the study of adsorption in HSE06 (starting from r2SCAN+rVV10's structures) predicts that the (43̄1̄1) surface plane of KBe₆I₁₃ in No. 148 has an adsorption energy of CO by HSE06 of -0.73 eV.
the study of adsorption in HSE06 (starting from r2SCAN's structures) predicts that the (001) surface plane of Sr₂LaCuNi₂Mo₂O₁₂ in No. 4 has an adsorption energy of CO by HSE06 of -0.96 eV, an adsorption energy of H2O by HSE06 of -0.97 eV and an adsorption energy of CO less that of H2O by HSE06 of 0.01 eV.